Calculated properties

| crystal | symmetry | method | result |
|---|---|---|---|
| Hg2SSe | P3m1, No. 156 | Stillinger-Weber (force field) | cell volume V 106.3 Å³; number of formula units Z 1 |
| defect pyrochlore silver antimonate | - | r2SCAN meta-GGA | volume of the unit cell (Z = 16) 1091 Å³; volume per atom 13.64 Å³ |
| Ba4PoTe3 | Pm-3m, No. 221 | r2SCAN meta-GGA | unit-cell volume 358.1 Å³; number of formula units Z 1 |
| PbCd6O8 | Fm-3m, No. 225 | HSE06 hybrid DFT | unit-cell volume 835.8 Å³; number of atoms in the cell 60; volume per atom 13.93 Å³ |